Calculated properties

LiCrF<sub>6</sub> (R-3, #148); r²SCAN+U; unit cell volume (hexagonal axes) 278.2 Å³; number of atoms in the cell 24